DFT results

Calculations on KYMn2O6 [P-6m2] with MACE-MPA-0 (machine-learned potential) yield a unit cell volume (Z = 1) of 119.0 Å³.
With GGA-PBEsol, we obtain for V4FeIr5 [P4/mmm] a unit cell volume (Z = 1) of 133.0 Å³.